Simulation summary

mBJ predicts that 14H-silicon carbide has an electron effective mass of 0.51 m_e. As measured, SiC (alpha, wurtzite, P63mc) has an electron mass of 0.6 m_e (300 K).
DFT-r2SCAN predicts that ScAuGeO5 [#2] has a mass density of 6.17 g/cc, an energy relative to competing phases of 63 meV atom⁻¹ and an atomization energy per atom of 5.08 eV/atom.
DFT-r2SCAN predicts that stannite-type InZn2CuS4 (+0.8% uniaxial strain along [110]) has a lowest zone-center optical phonon frequency (negative if imaginary) of 82.70 cm⁻¹.
r2SCAN with HSE06 band edges gives a substitutional Cu atom in Ge (germanium) (remark: further charges may be stable) an unpaired electron count at charge -1 of 0.00 and an unpaired electron count at charge -2 of 1.
PET-OMat-S (machine-learned potential) predicts that Fe2N [Pbcn] has a ΔH_f of -0.09 eV/atom. Measurements on it find a formation enthalpy of -0.9 kcal/mol, or -0.013 eV/atom (ζ orthorhombic).
optPBE-vdW gives the Co-Au-In compound CoAu2In2 [#156] a net magnetic moment μ of 0.20 μB per atom.
DFT-r2SCAN gives CsS2O4 [#14] a bandgap (r2SCAN, SOC not included) of 2.70 eV.
DFT-r2SCAN predicts that the copper iron iridium sulfide CuFeIrS4 [#74] has a largest magnetic moment from the spin density integrated over an atomic sphere of 1.98 Bohr magnetons and an energy of the lowest competing magnetic order relative to the lowest altermagnetic order of -6.3 meV per magnetic atom.
DFT-r2SCAN gives the (112) surface plane of titanium vanadium phosphide TiVP [#62] an E_vac − E_F of 4.05 eV.
HSE06+SOC predicts that the AlAs1−xSbx (x = 0.75)/AlAs1−xSbx (x = 0.25) interface, coherently strained to (001)-oriented AlAs0.5Sb0.5 has a conduction band step from AlAs0.25Sb0.75 to AlAs0.75Sb0.25 of -0.240 eV, a valence band step from AlAs0.75Sb0.25 to AlAs0.25Sb0.75 of 0.386 eV, a theoretical band gap of AlAs0.25Sb0.75 of 1.31 eV and a theoretical band gap of AlAs0.75Sb0.25 of 1.46 eV.
PBE0 predicts that a Mg–N defect pair (Mg_{Al}–N_{O}) in θ-alumina (remark: Mg_Al–N_O(+3) has rearranged away from the named sites; the host may rearrange around Mg_Al–N_O(+3)) has an association energy (positive means attraction) for (Mg_{Al}–N_{O})^{+3} from Mg_{Al}^{0} + N_{O}^{+3} of 1.39 eV.
DFT-HSE06 predicts that Mg on V's site in Mg2V2O7 [P-1] (site 2i at 0.36 0.29 0.86) has a (−2/−3) charge transition level above the VBM of 3.33 eV and a (−2/−3) charge transition level below the CBM of 1.14 eV.